First-principles data

Calculations on NiCuSb$_{2}$ (No. 164) with r2SCAN meta-GGA yield a bulk modulus B$_{0}$ of 102 GPa.

With r²SCAN+D3(BJ), we obtain for HfZr2S2Te3Se (Cm) a bulk modulus B$_{0}$ of 26 GPa.

Calculations on MgSb$_{2}$S$_{4}$ (No. 12) (at 300 kelvin) with r²SCAN+rVV10 yield a median velocity of phonons carrying heat along the worst-conducting direction of 1.2 km/s and a median lifetime of heat-carrying phonons along the direction of lowest thermal conductivity of 18 ps.

Calculations on B2 IrAl (Pm-3m) (at 600 K) with r2SCAN meta-GGA yield a phonon frequency below which 50% of the heat is carried of 115 1/cm and a phonon frequency below which 90% of the heat is carried of 155 1/cm.